Computed values

- Cr16CoNi in C2/m: MEAM (force field) conventional cell volume (36 atoms) 424.3 Å³
- AlB2-type tantalum diboride in No. 191: PBE+D3 cell volume 26.97 Å³, number of formula units Z 1
- strontium arsenide Sr10As9 in No. 166: r2SCAN+rVV10 cell volume (hexagonal axes, Z = 3) 1796 Å³
- Zr3Al in P63/mmc: DFT-PBEsol unit cell volume 163.2 Å³, number of atoms in the cell 8
- chalcopyrite copper indium telluride: DFT-PBEsol volume of the conventional unit cell (16 atoms) 473.0 Å³
- Re-Ir compound Re3Ir in No. 139: DFT-PBEsol conventional cell volume (Z = 2) 115.1 Å³
- PtTe2 in P-3m1: DFT-r2SCAN unit cell volume 78.09 Å³, number of formula units Z 1
- Mo2TaSiC4 in No. 156: DFT-PBEsol cell volume V (8 atoms) 98.47 Å³
- barium strontium vanadium oxide Ba2Sr2V3O10 in No. 42: PBE+U conventional cell volume (68 atoms) 910.5 Å³
- TiCoGa5 in P4/mmm: BEEF-vdW unit-cell volume 110.2 Å³, number of atoms in the cell 7
- hafnium oxide (HfO2) in No. 31: DFT-r2SCAN unit cell volume (6 atoms) 66.87 Å³
- CuCs3I2F3 in No. 2: DFT-r2SCAN cell volume V 626.6 Å³, number of atoms in the cell 18
- palladium silicide Pd3Si in No. 62: DFT-HSE06 unit-cell volume (Z = 4) 230.7 Å³
- Cs2HfF6 in P-3m1: DFT-PBE unit cell volume (9 atoms) 187.1 Å³
- Lu-Pd-Ga compound LuPdGa in No. 62: DFT-r2SCAN cell volume V (12 atoms) 223.3 Å³
- PO2 in No. 62: DFT-HSE06 unit-cell volume 313.7 Å³, number of formula units Z 8, volume per atom 13.07 Å³